Calculated properties

| Compound | Symmetry | Functional | Remark | Result |
|---|---|---|---|---|
| PbZr2O2 | I4/mmm | r²SCAN | - | unit cell volume (Z = 2) 163.0 Å³; volume per atom 16.30 Å³ |
| MnFe3Al2 | P-3m1 | SevenNet-l3i5 (machine-learned potential) | - | unit cell volume (12 atoms) 139.7 Å³ |
| Ag2CuIn4 | C2/m | PBEsol | - | unit cell volume 288.2 Å³; number of formula units Z 2 |
| AgW3 | Pm-3m | WC | - | unit cell volume 63.16 Å³; number of formula units Z 1 |
| ScC2 | P6/mmm | AM05 | - | unit cell volume 24.51 Å³; number of atoms in the cell 3 |
| IrLiH8 | I-4 | r²SCAN | - | unit cell volume (Z = 2) 178.8 Å³; volume per atom 8.940 Å³ |
| Tl3AcU2Te6 | C2/m | r2SCAN+rVV10 | - | unit cell volume 889.0 Å³; number of formula units Z 2 |
| Pd2NiPtLa4 | Pmm2 | PBEsol | - | unit cell volume (8 atoms) 190.6 Å³ |
| SnZrSrBaO6 | P4/nmm | rigid-ion Morse (force field) | - | unit cell volume 283.9 Å³; number of atoms in the cell 20 |
| Al2NAs | P-4m2 | PET-OMAD-S (machine-learned potential) | - | unit cell volume (4 atoms) 62.75 Å³ |
| Pb2HfSnO6 | R3 | r²SCAN | - | unit cell volume (hexagonal axes) 417.0 Å³; number of formula units Z 3; volume per atom 13.90 Å³ |
| cubic AlPt3 | - | SevenNet-0 (machine-learned potential) | - | unit cell volume (4 atoms) 60.44 Å³ |
| V4CrN5 | P-6m2 | PBE | - | unit cell volume 84.90 Å³; number of formula units Z 1; volume per atom 8.490 Å³ |
| RbSeS | P-1 | r2SCAN+rVV10 | - | unit cell volume 761.3 Å³; number of formula units Z 8 |
| GaInTe3 | Cmc21 | r2SCAN+rVV10 | - | unit cell volume (Z = 4) 643.5 Å³ |
| ordered Cd0.25Hg0.75F2 | Pm | TM | - | unit cell volume (12 atoms) 152.1 Å³ |
| Ru2CoO4 | Fd-3m | r2SCAN+U | - | unit cell volume (Z = 8) 617.7 Å³; volume per atom 11.03 Å³ |
| Cu9Mn2Sb | P4/mmm | PBEsol | - | unit cell volume 152.1 Å³; number of formula units Z 1 |
| SnSiC2 | P3m1 | PET-OMat-S (machine-learned potential) | - | unit cell volume 160.6 Å³; number of formula units Z 3; volume per atom 13.39 Å³ |
| ScGa2 | P6/mmm | PBEsol | doubtful | unit cell volume (3 atoms) 51.63 Å³ |
| B2 TiRu | Pm-3m | BLYP | - | unit cell volume 30.32 Å³; number of formula units Z 1; volume per atom 15.16 Å³ |
| Al2GaAg2 | P-3m1 | PBEsol | - | unit cell volume 88.89 Å³; number of atoms in the cell 5 |
| AuRb4KO2Te | P4/mmm | r²SCAN | - | unit cell volume (Z = 1) 298.3 Å³; volume per atom 33.14 Å³ |
| SmRu2Al2B | P4/mmm | r²SCAN | - | unit cell volume 96.66 Å³; number of atoms in the cell 6; volume per atom 16.11 Å³ |